With DFT-r2SCAN, we obtain for RbCaCuH4 (P21/m) a modulus of elasticity in shear of 12.8 GPa, a tensile modulus of 32.6 GPa, a ν of 0.28, a ρ of 3.00 g/cm3, a bulk modulus of 22.9 GPa and an elastic anisotropy (universal index) of 2.5.

Calculations on cubic Cr1 Cu2 Pd1 (Fm-3m, #225) with DFT-r2SCAN (remark: not the ground state) yield a stiffness matrix element C12 of 140.4 GPa, a stiffness matrix element C44 of 97.35 GPa, a largest single-site spin moment (m_max) of 3.809 μB and a Poisson's ratio (Voigt–Reuss–Hill average) of 0.390.

With DFT-r2SCAN, we obtain for orthorhombic Ca1 Cr1 N4 Nb2 (Cmcm, #63) a largest sphere-integrated spin magnetic moment of 1.19 μB.

Calculations on RbTl2NpF8 (I-4m2) with DFT-HSE06 yield a theoretical smallest valence-to-conduction band separation at the same k-point of 2.30 eV.